Simulation summary

We ran r2SCAN+rVV10 shifted to the HSE06 gap on potassium neodymium promethium telluride (K₃NdPm₂Te₆) in C2/m (remark: 4f levels left out) and found that its calculated offset of the absorption onset above the band gap is 0.80 eV, its optical absorption edge at 10 μm⁻¹ (direct transitions only) is 2.79 eV, its 589 nm absorption coefficient due to k-conserving transitions is 0.00 per μm and its limiting efficiency of a 0.5-micrometre-thick solar cell based on the direct absorption spectrum is 6.2 %.
When CrSbSe₃ in Pnma is calculated with r2SCAN+rVV10 shifted to the HSE06 gap, the calculated offset of the absorption onset above the band gap is 0.40 eV, the optical absorption edge at 10 μm⁻¹ (direct transitions only) is 1.89 eV, the 589 nm absorption coefficient due to k-conserving transitions is 29 per μm and the limiting efficiency of a 0.5-micrometre-thick solar cell based on the direct absorption spectrum is 21.4 %.
When barium erbium iron oxide (BaErFe₄O₇) in C2 is calculated with r2SCAN+U shifted to the HSE06 gap (remark: 4f levels left out), the calculated offset of the absorption onset above the band gap is 0.10 eV, the optical absorption edge at 10 μm⁻¹ (direct transitions only) is 2.07 eV and the limiting efficiency of a 0.5-micrometre-thick solar cell based on the direct absorption spectrum is 20.2 %.
We ran r2SCAN+U shifted to the HSE06 gap on zinc iron tin oxide (ZnFeSn₂O₆) in P1 and found that its calculated offset of the absorption onset above the band gap is 1.96 eV, its optical absorption edge at 10 μm⁻¹ (direct transitions only) is 4.17 eV, its 589 nm absorption coefficient due to k-conserving transitions is 0.24 per μm and its limiting efficiency of a 0.5-micrometre-thick solar cell based on the direct absorption spectrum is 7.3 %.
When C₂₀H₁₈CdN₈O₁₀ in P-1 is calculated with r2SCAN+rVV10 shifted to the HSE06 gap, the calculated offset of the absorption onset above the band gap is 0.07 eV, the optical absorption edge at 10 μm⁻¹ (direct transitions only) is 2.68 eV, the 589 nm absorption coefficient due to k-conserving transitions is 0.00 per μm and the limiting efficiency of a 0.5-micrometre-thick solar cell based on the direct absorption spectrum is 10.3 %.
When Pb₂Rb₂Te₂S in C2/m is calculated with r2SCAN+rVV10 shifted to the HSE06 gap, the calculated offset of the absorption onset above the band gap is 0.14 eV, the optical absorption edge at 10 μm⁻¹ (direct transitions only) is 2.07 eV, the 589 nm absorption coefficient due to k-conserving transitions is 15 per μm and the limiting efficiency of a 0.5-micrometre-thick solar cell based on the direct absorption spectrum is 26.7 %.